Computed values

HSE06 gives tetragonal Ir2FeHf [P4/mmm, tetragonal] (remark: doubtful: the cell isn't fully relaxed) a frequency of the lowest Γ-point optical mode (negative values denote imaginary frequencies) of 121.8 cm⁻¹. PBEsol predicts that Mn5Fe [P-62m] (+3.38% shear strain between [11-20] and [1-100]) has a frequency of the lowest Γ-point optical mode (negative values denote imaginary frequencies) of 145.1 cm⁻¹. r²SCAN predicts that NbRuPtPd [Pmmm] (remark: doubtful: differences from other cells or methods may come from unequal k-meshes, smearings or other settings) has a frequency of the lowest Γ-point optical mode (negative values denote imaginary frequencies) of 100.8 cm⁻¹. PBEsol predicts that orthorhombic Zr3MgN [Pmmm, orthorhombic] (at 12 GPa) has a frequency of the lowest Γ-point optical mode (negative values denote imaginary frequencies) of 138.1 cm⁻¹. MACE-MPA-0 (machine-learned potential) gives cubic MoHgBa2O6 [Fm-3m, cubic] a frequency of the lowest Γ-point optical mode (negative values denote imaginary frequencies) of -137.4 cm⁻¹. PBEsol predicts that ScAu2Sb [P4/mmm] has a frequency of the lowest Γ-point optical mode (negative values denote imaginary frequencies) of 26.50 cm⁻¹. PET-OMAD-S (machine-learned potential) gives Sr2Zn4InGaGe2 [Amm2] a frequency of the lowest Γ-point optical mode (negative values denote imaginary frequencies) of 44.52 cm⁻¹. PBEsol gives trigonal WAl2O6 [P-31m, trigonal] (at 10 GPa) a frequency of the lowest Γ-point optical mode (negative values denote imaginary frequencies) of 264.0 cm⁻¹, a mean phonon thermal conductivity κ_ph at a temperature of 300 K of 33.37 W m⁻¹ K⁻¹, a 300 K lattice thermal conductivity (LTC) transverse to the c axis of 31.67 W m⁻¹ K⁻¹, a c-axis component of the lattice thermal conductivity tensor at room temperature of 36.78 W m⁻¹ K⁻¹ and an average κ_L at room temperature (isotopically pure) of 33.83 W m⁻¹ K⁻¹. PET-MAD-S 1.6 (machine-learned potential) predicts that orthorhombic Na2RbH3 [Immm, orthorhombic] has a frequency of the lowest Γ-point optical mode (negative values denote imaginary frequencies) of 80.48 cm⁻¹. rVV10 predicts that H2HgNCl [Pmma] (-0.5% uniaxial strain along [010]) has a frequency of the lowest Γ-point optical mode (negative values denote imaginary frequencies) of 42.62 cm⁻¹. r²SCAN predicts that monoclinic GaAlLi2I8 [C2, monoclinic] has a frequency of the lowest Γ-point optical mode (negative values denote imaginary frequencies) of 23.76 cm⁻¹, an average ε_∞ of 3.339 and a static refractive index n(0) averaged over directions of 1.827. r2SCAN+D3(BJ) predicts that tetragonal aluminum niobate [I-4m2, tetragonal] (started as Imm2) has a frequency of the lowest Γ-point optical mode (negative values denote imaginary frequencies) of 176.6 cm⁻¹, an average ε_∞ of 4.537, a static refractive index n(0) averaged over directions of 2.130 and a birefringence (n_e − n_o) of 0.009.